DFT results

r2SCAN+rVV10 predicts that PbInBr3 (space group P21/m) (remark: without LO-TO splitting) has a highest-frequency Γ mode without LO–TO splitting of 141 cm⁻¹.
r2SCAN predicts that monoclinic NaCa₂IO₆ (space group P2₁/c, No. 14) has a root-mean-square displacement of Na along one axis at 298 K of 0.095 Å, a root-mean-square displacement of Ca along one axis at 298 K of 0.087 Å, a root-mean-square displacement of I along one axis at 298 K of 0.061 Å and a root-mean-square displacement of O along one axis at 298 K of 0.094 Å.